DFT results

With r²SCAN+U, we obtain for NaPt₂CrO₆ (P6₃/mcm) (remark: the magnetic order is undecided) a net moment of 3.0 μB/formula unit.
With DFT-PBEsol, we obtain for DyCd₂ (P6/mmm) (remark: other calculations of this phase find no net moment) a total magnetic moment of 4.71 μB/formula unit.
With DFT-r2SCAN, we obtain for Nb4V2Si5 (Ibam) a net magnetic moment of 0.00 μB per formula unit.
Calculations on YIn7O12 (R-3) with DFT-r2SCAN yield a total spin moment of 0.00 μB per formula unit.
With DFT-r2SCAN, we obtain for Ba₁₅CaCu₁₆O₂₄ (Cm) a net magnetic moment per f.u. of 0.00 Bohr magnetons.
With DFT-r2SCAN, we obtain for V₉CoAl₂ (P-3c1) (remark: the magnetic order is undecided) a magnetic moment of 0.66 μB/formula unit.
With DFT-PBEsol, we obtain for La₂Rh₄CoAs₃ (P-4m2) (remark: another spin order may be lower) a total spin moment of 2.15 μB per formula unit.
With r²SCAN+U, we obtain for Sr₂ZrVO₆ (P2₁/c) a magnetic moment of 1.0 μB/formula unit.
With DFT-r2SCAN, we obtain for La₃Ni₄Ga₄ (I-43m) a total magnetic moment of 1.26 μB/formula unit.
With DFT-r2SCAN, we obtain for Zr6PdIn2 (P-62m) a total magnetic moment of 0.00 μB per formula unit.
With DFT-r2SCAN, we obtain for SrGaTaO₅ (C2/c) a net moment per formula unit of 0.00 μB.
With r²SCANh, we obtain for Mg₄TiN₄ (P-1) a total spin moment per formula unit of 0.00 μB.
With DFT-r2SCAN, we obtain for Gd₂Ti₂O₅S₂ (I4/mmm) a magnetic moment per formula unit of 0.00 μB.
With r²SCAN+U, we obtain for Na₂Mn₂Si₂O₇ (P2₁/c) a net magnetic moment per f.u. of 0.00 Bohr magnetons.
Calculations on ErCoAuB2 (I-4m2) with DFT-r2SCAN (remark: another spin order may be lower) yield a net moment per formula unit of 3.89 μB.
With DFT-HSE06, we obtain for Cu3Au-type VPt₃ (remark: doubtful) a total magnetic moment of 1.30 μB per formula unit.
With DFT-PBEsol, we obtain for MgCoH₇ (C2/c) a net magnetic moment per f.u. of 0.00 Bohr magnetons.
Calculations on MnZn (Pm-3m) with RPBE (remark: other calculations of this phase find no net moment) yield a total spin moment of 3.51 μB/formula unit.
Calculations on Sr2AuSb (Fm-3m) with r²SCAN+rVV10 yield a total magnetic moment of 0.00 μB per formula unit.
With DFT-PBEsol, we obtain for CrFe2Al (Fm-3m) (remark: other calculations of this phase find no net moment) a magnetic moment of 0.93 μB per formula unit.
Calculations on V₂WMo (Fm-3m) with DFT-r2SCAN yield a net moment of 0.00 μB/formula unit.
With r²SCAN+rVV10, we obtain for majindeite (Mg₂Mo₃O₈) a net magnetic moment per f.u. of 0.00 Bohr magnetons.
With MS2, we obtain for Pb₂FeTaO₆ (P4/mmm) (remark: not the ground state; doubtful: the run may have ended in a false, metastable or unconverged electronic or spin state) a total magnetic moment of 1.0 μB per formula unit.
With DFT-PBEsol, we obtain for TaFe₃ (Pm-3m) (remark: another spin order may be lower) a total spin moment of 2.86 μB/formula unit.
With DFT-r2SCAN, we obtain for FeCoV₂O₆ (P-1) (remark: another spin order may be lower) a total spin moment of 1.0 μB per formula unit.
Calculations on Pd₂In₂Ga (P-3m1) with DFT-r2SCAN yield a magnetic moment of 0.00 μB/formula unit.
Calculations on Co₃CuAl₄ (P3m1) with DFT-r2SCAN (remark: another spin order may be lower) yield a total magnetic moment of 4.66 μB per formula unit.
With DFT-r2SCAN, we obtain for VCrGe₂ (Cmmm) a total spin moment of 1.17 μB per formula unit.
Calculations on stannite-type Cu₂MnGeTe₄ with DFT-r2SCAN yield a total magnetic moment per formula unit of 0.00 μB.
With DFT-HSE06, we obtain for La₇Cu₁₆SnO₃₂ (P1) (remark: the magnetic order is undecided) a magnetic moment of 9.00 μB per formula unit.
With r²SCAN+rVV10, we obtain for Tl3Sc3PaSe8 (R-3m) a net moment of 0.00 μB/formula unit.
Calculations on LiTbW₂O₈ (P1) with DFT-r2SCAN (remark: 4f moments left out) yield a total spin moment of 0.00 μB per formula unit.